Calculated properties

Q: What does PET-OMat-S (machine-learned potential) give for ordered ScZn₂Al₀.₅Ga₁.₅ (C222)?
A: The cell volume V (20 atoms) is 350.0 Å³.

Task: estimate the PBEsol result for Ba₃SrTe₄ (Pm-3m).
Answer: cell volume V 324.1 Å³, number of formula units Z 1 and volume per atom 40.51 Å³

Q: What does r2SCAN+U give for NaCrTc₂O₆ (R3)?
A: The cell volume V (hexagonal axes) is 325.8 Å³ and the number of atoms in the cell is 30.

Task: estimate the HSEsol result for PdNiP (P-62m).
Answer: cell volume V 107.4 Å³ and number of formula units Z 3

Q: What does HSE06 give for AlInS₃ (Cc)?
A: The cell volume V is 548.3 Å³ and the number of atoms in the cell is 20.

Q: What does PET-OMAD-S (machine-learned potential) give for Zr2WTi2C5 (R-3m)?
A: The cell volume V (hexagonal axes) is 661.1 Å³ and the number of formula units Z is 6.

Task: estimate the SevenNet-l3i5 (machine-learned potential) result for Hf₃ZrO₈ (P-42m).
Answer: cell volume V 136.6 Å³, number of formula units Z 1 and volume per atom 11.38 Å³

Q: What does r2SCAN+rVV10 give for C13H14BClN4O4 (P-1)?
A: The cell volume V (74 atoms) is 717.1 Å³ and the volume per atom is 9.690 Å³.